First-principles data

Calculations on a configurationally random alloy of Sc0.625Bi0.375VO4 (I41/amd, #141) with HSE06 yield a theoretical band gap with spin-orbit coupling of 3.69 eV.
Calculations on Bi2Te3 (bismuth telluride) (P-3m1, #164) with r²SCAN+rVV10 yield a percent change of axes for 1 percent of volume (a) of 0.23 and a percent change of axes for 1 percent of volume (c) of 0.54.
With r²SCAN, we obtain for HfTiV4 (F-43m, #216) a states at Fermi level with spin-orbit coupling of 1.31 per eV per atom and a cohesive energy with spin-orbit coupling of 4.80 eV/atom.
With r²SCAN, we obtain for WCr22C6 (Fm-3m) a largest spin moment within a sphere of 2.30 μB.
Calculations on conduction electrons in BaP2 (P21/c, #14) with r²SCAN+SOC (remark: The undoped crystal's own electrons and holes change the coefficient by 10 μV/K or more up to 10¹⁹ per cm³ at 900 K, and the second set's often at heavier doping and lower temperature too. Those values hang on the gap, and on giving electrons and holes the same relaxation time. r2SCAN usually makes a gap too narrow. HSE06 gives these bands a gap of 1.12 eV) yield a highest power factor over relaxation time (with a coefficient of at least 100 microvolt per K, 300 K) of 3.5 ×10¹⁰ W/(m K² s) and a highest power factor over relaxation time (with a coefficient of at least 100 microvolt per K, 600 K) of 11 ×10¹⁰ W/(m K² s).
Calculations on ZnSbO2Cl (P21/m, #11) with HSE06 yield a theoretical least direct gap of 4.25 eV, a theoretical band gap with spin-orbit coupling of 3.87 eV and a theoretical least direct gap with spin-orbit coupling of 4.23 eV.
Calculations on Ca2Fe2Ge2C (C2/m, #12) with TM (remark: doubtful: it includes the strain energy of another functional's geometry) yield a formation energy of -0.37 eV per atom.
Calculations on CsBaBiUO7 (Imma, #74) with HSE06 yield a formation energy of -2.32 eV per atom.
Calculations on Y3AlO6 (Cmc21) with r²SCAN yield a mean electron effective mass of 0.97 electron masses.
Calculations on the (111) surface of AuCu3-type ScIn3 (Pm-3m) with r²SCAN yield an adsorption energy of whole NH3 in r2SCAN of -0.94 eV.
With r²SCAN, we obtain for V2MnRh (P4/mmm) a net magnetic moment of 0.30 μB per atom.
Calculations on Ga vacancy in GaAl2Sb3 (Cc) with r²SCAN+rVV10 with HSE06 band edges (remark: further charges may be stable) yield a transition level above valence band (+1/-1) of 0.29 eV, a transition level below conduction band (+1/-1) of 1.30 eV, a transition level above valence band (-1/-2) of 0.52 eV, a transition level below conduction band (-1/-2) of 1.07 eV, a transition level above valence band (-2/-3) of 0.78 eV and a transition level below conduction band (-2/-3) of 0.81 eV.
Calculations on non-crystalline In0.81Ge0.19O1.59 with r²SCAN+rVV10 (remark: a learned potential made the glass; this method failed its lab check; its conductivities tend to be low) yield a Allen-Feldman thermal conductivity (100 K) of 0.434 W/(m K), a Allen-Feldman thermal conductivity (150 K) of 0.568 W/(m K), a Allen-Feldman thermal conductivity (200 K) of 0.659 W/(m K), a Allen-Feldman thermal conductivity (250 K) of 0.720 W/(m K), a Allen-Feldman thermal conductivity (400 K) of 0.812 W/(m K) and a Allen-Feldman thermal conductivity (500 K) of 0.839 W/(m K).
Calculations on Sr2Ag4In3Al (P-4m2, #115) with r²SCAN yield a unscreened plasma energy of free electrons of 5.61 eV, a least unscreened plasma energy over polarisations of 4.65 eV, a lowest plasmon of 9.65 eV, a plasmonic quality −ε1/ε2 at 633 nm of 1.5, a sunlight absorbed by an opaque piece of 27 % and a daylight through a 10 nm film of 41 %.
With r²SCAN+rVV10, we obtain for Mn2Te2Se (R-3m) an exfoliation energy of 21.4 meV/Å², an exfoliation energy of 54 meV/atom, an exfoliation energy from a better stacking of 22.4 meV/Å², a layer states at Fermi level of 0.31 per eV per atom and a layer work function of 5.17 eV.
Calculations on CuInO2 (copper indium oxide) (C2, #5) with WC yield a density of states within about 0.2 eV of the Fermi level of 0.371 states/eV per atom.